Computed values

Compound, Space group, Case, Method, Remark, net magnetic moment μ [μ_B/atom], expt.
Fe1 Ir1 Li1 Mn1 Pt2, P4/mmm, -, r2SCAN, the magnetic order is undecided, 0.62, -
As2 Mn1 Rh1, Pmn21, -, r2SCAN, -, 0.86, -
tetragonal potassium hyperoxide, -, -, r2SCAN, -, 0.33, -
B2 C6 Ca1, Cccm, -, r²SCAN+rVV10, -, 0.00, -
CuV2O6 (copper(II) metavanadate), P-1, ε_biax = -2.4% in the (001) plane, HSE06, -, 0.11, -
Hf1 O3 Zn1, R-3c, -, HSE06, -, 0.00, -
Cr2 O6 Tc1, P42/mnm, -, r²SCAN+U, -, 0.78, -
BaNd2MnSeS4, I4/mcm, -, r2SCAN, 4f moments left out, 0.00, -
Li2UPuF8, I-4, -, r²SCAN+U, -, 0.00, -
Mn4 O10 Si1, P-421m, -, r²SCAN+U, -, 0.00, -
Ag1 Fe2 Ni3, P4/mmm, -, PBEsol, -, 1.14, -
CoPt8, I4/mmm, "(100) surface, 12.4 Å film", vdW-DF2, -, 0.41, -
Al4 C2 Si1, Pm, -, r2SCAN, -, 0.00, -
Co3C2, Pnma, -, r2SCAN, -, 0.00, -
La1 N3 O3 Sr1 Ta2, P1, -, r2SCAN, -, 0.00, -
Ba1 Ni3 O14 P4, P21/c, -, r²SCAN+U, -, 0.00, -
Be2 Sc1, P6/mmm, -, r2SCAN, -, 0.00, -
Be1 Hg4 Se5, I-4, -, r²SCANh, -, 0.00, -
La2 Mn2 O3 Te2, I4/mmm, with the lattice vectors of La2Mn2O3Se2, TASK, -, 0.00, -
BiCd2HfO6, R3, -, r2SCAN, -, 0.09, -
Th6Mn23-type Y6Fe23, -, -, r2SCAN, -, 1.88, "saturation moment per atom 1.49 μB (Th6Mn23 type, bulk magnetization)"
Ca2 Co2 Ga3, C2/m, -, r2SCAN, -, 0.00, -
FeCu4S4, I-42m, +2% uniaxial strain along [001], PBEsol, -, 0.44, -
NiCoP2O7 (cobalt nickel pyrophosphate), C2, -, r²SCAN+U, -, 0.00, -
Ta6C2N, P-31m, -, r²SCAN+rVV10, -, 0.00, -
Ge1 O6 Ru1 Ti1, Cmm2, -, r2SCAN, -, 0.00, -
Co1 Mn1 Pt3, Cmcm, -, r2SCAN, -, 0.00, -
Hf1 O6 Sr2 Y1, P21/c, -, r2SCAN, -, 0.10, -
Gd1 Si1 Zn1, P-6m2, -, r2SCAN, -, 2.46, -
Au3 Cu1 F8, C2/m, -, rVV10, -, 0.00, -
F10 Mn1 Sr4, I4/m, -, r²SCAN+U, -, 0.33, -
Ag1 Cr2 S4, Fd-3m, up-up-down-down antiferromagnetic order, mBEEF, -, 0.00, -